Computed values

Within DFT (r2SCAN), PtAg2Au [C2/m] is found to have a shortest Ag–Ag distance of 2.82 Å and a shortest Pt–Au distance of 2.84 Å.
Within r2SCAN+rVV10, monoclinic RbAg2As3Se6 [P21/c, monoclinic] is found to have an occupation n_4p per As atom of 2.9, an occupation n_4p per Se atom of 4.5 and a selenium 4p band centre (filled states only, valence band top at zero) of -2.77 eV.
tetragonal TiV2Mo5 [I4/mmm, tetragonal] was studied in DFT (r2SCAN), where its colour parameter L* equals 82, its CIE 1976 a* coordinate equals -1, its CIELAB b* equals 2 and its CIE 1976 a,b chroma equals 2.
Within r2SCAN+rVV10, tetragonal Rb2KSbS4 [I-42m, tetragonal] is found to have a calculated direct band gap of 2.74 eV and a calculated Eg (with SOC) of 2.62 eV.
Within r2SCAN+rVV10, triclinic C14H12Br2CdN4S2 [P-1, triclinic] is found to have a ΔE_hull of 240 meV atom⁻¹, a cohesive energy of 4.80 eV per atom and a theoretical density of 2.22 g/cc.
Within HSE06+SOC, holes in orthorhombic C6H8BKN4 [Cmc21, orthorhombic] (remark: The holes are so heavy that they may hop rather than move in bands, which the calculation assumes) is found to have a thermopower S with 1e+18 carriers/cm³ at 900 K of 872 μV/K, a thermopower S with 1e+19 carriers/cm³ at 900 K of 674 μV/K, a thermopower S with 1e+20 carriers/cm³ at 900 K of 476 μV/K and a thermopower S with 1e+21 carriers/cm³ at 900 K of 277 μV/K.
Within DFT (r2SCAN), monoclinic Ba2Mg2BiAsH2 [P21/m, monoclinic] is found to have a bulk modulus B of 34 GPa.
Within r2SCAN with HSE06 band edges, the TaNi3/CdTe (001) metal-semiconductor junction (remark: this method failed its lab check) is found to have a Schottky barrier height for electrons of 0.49 eV and a Schottky barrier height for holes of 0.75 eV.
Within r2SCAN+rVV10 with HSE06 band edges, substitutional N on the Te site in rhombohedral SbSiTe3 [R-3, rhombohedral] (in the growth limit that most favours this defect) is found to have a defect formation enthalpy with the Fermi energy at midgap of 2.76 eV.
Within DFT (LDA), substitutional Ga on the Sn site in trigonal HfZr2SnSe8 [P-3m1, trigonal] (1 out of 4) (remark: doubtful: the moment doesn't fit the electron count, so bands are partly filled on this k-mesh) is found to have a net spin magnetization integrated over the cell of 0.660 Bohr magnetons and a maximum local spin moment of 0.041 Bohr magnetons.
tetragonal Ca2RuIr3Ga4 [P-4m2, tetragonal] was studied in DFT (r2SCAN), where its electronic density of states N(EF) with SO coupling equals 0.47 per eV per atom.
Within DFT (PBEsol), cubic Pt3Rh [Pm-3m, cubic] (at 4 GPa) (remark: without LO-TO splitting) is found to have a maximum zone-center phonon frequency (no LO-TO splitting) of 218 cm^-1.
Within r2SCAN+D4+SOC, tetragonal CdAt2 [P42/nmc, tetragonal] is found to have an orientationally averaged effective hole mass (harmonic average) of 0.217 m_e.
Within DFT (r2SCAN), hexagonal Nb2IrAl3 [P63/mmc, hexagonal] is found to have a G of 108 GPa, a modulus of elasticity of 271 GPa, a lateral contraction ratio ν of 0.26, a theoretical density of 8.22 g/cc, a bulk modulus of 186 GPa and a universal anisotropy index A^U of 0.04.
C13H17NO2Se [P-1] was studied in r2SCAN+rVV10, where its electron effective mass me* at 23° to [110] equals 3.6 m_e, its effective mass of electrons at an angle of 7° to the crystallographic c axis equals 6.6 m_e and its electron effective mass me* at 6° to [1−10] equals 9.5 m_e.
Within r2SCAN+rVV10, rhombohedral Sc5Zr3N8 [R-3m, rhombohedral] is found to have a theoretical density of 5.49 g/cc, an energy relative to the most stable decomposition products of 3 meV atom⁻¹, a cohesive energy of 7.05 eV per atom and a density of states at the Fermi level of 0.21 per eV per atom.
the Al2O3 (01-12) (R-3c)/ScBO3 (10-11) (R-3c) heterojunction was studied in r2SCAN+rVV10 with HSE06 band edges, where its VBO (Al2O3 relative to ScBO3) equals -0.36 eV and its CBO (Al2O3 relative to ScBO3) equals 1.52 eV.
Within hybrid DFT (HSE06), monoclinic PmTb3S6 [P21/m, monoclinic] (remark: 4f levels left out) is found to have a calculated band-gap energy of 1.83 eV.
monolayer GaS on Ta(100) was studied in r2SCAN+rVV10 with HSE06 band edges (remark: the sheet didn't stay whole; this method failed a lab check: a barrier's change between two contacts, against spectra), where its Schottky barrier height for electrons equals 1.17 eV and its Schottky barrier height for holes equals 2.11 eV.
Within DFT (r2SCAN), CaCrCuAs2 [I-4m2] (remark: metallic, and in good metals electrons carry most of the heat) is found to have a ratio of bulk modulus to shear modulus of 4.35, a longitudinal wave speed cL of 3.94 km/s, a shear wave velocity of 1.65 km/s, an average sound velocity of 1.87 km/s, a Debye characteristic temperature of 208 K and a κph,min of 0.56 W m⁻¹ K⁻¹.
Within DFT (r2SCAN), hexagonal Zr3GeN2 [P63/mmc, hexagonal] is found to have a G of 102 GPa and a modulus of elasticity of 260 GPa.
orthorhombic USnS3 [Pnma, orthorhombic] was studied in r2SCAN+rVV10, where its cell volume per atom equals 27.2 Å3/atom.
Within DFT (r2SCAN), CaAg2V4O12 [P4/nbm] is found to have a one-dimensional r.m.s. amplitude of vibration of silver atoms at 0 K of 0.046 Å, a one-dimensional r.m.s. amplitude of vibration of calcium atoms at 0 K of 0.050 Å, a one-dimensional r.m.s. amplitude of vibration of vanadium atoms at 0 K of 0.041 Å and a one-dimensional r.m.s. amplitude of vibration of oxygen atoms at 0 K of 0.064 Å.
Within DFT (r2SCAN), tetragonal DyNiSb2 [P4/nmm, tetragonal] is found to have a modulus of volume elasticity of 80 GPa.